HSE06, as a correction to r²SCAN+rVV10 run on (01-12) trigonal CuYTe2 surface (space group #156), against: Si (remark: a learned potential puts a cut that couldn't be used 0.10 J/m² lower) finished: surface HSE06 ionization potential = 4.93 eV, surface electron affinity (EA) from the HSE06 hybrid functional = 3.80 eV
HSE06, as a correction to r²SCAN+rVV10 run on SrLa2O4 (space group Fd-3m), (100) surface finished: surface HSE06 ionization potential = 5.28 eV, E_vac − E_CBM (HSE06, most stable face) = 0.10 eV
HSE06, as a correction to r²SCAN+rVV10 run on (110) russellite bismuth tungsten oxide surface finished: surface HSE06 ionization potential = 6.94 eV, E_vac − E_CBM (HSE06, most stable face) = 3.66 eV
HSE06, as a correction to r²SCAN+rVV10 run on (010) triclinic ordered LiGa0.25Al0.75TeSe surface (space group #1), against: water finished: surface HSE06 ionization potential = 6.19 eV, surface electron affinity (EA) from the HSE06 hybrid functional = 3.21 eV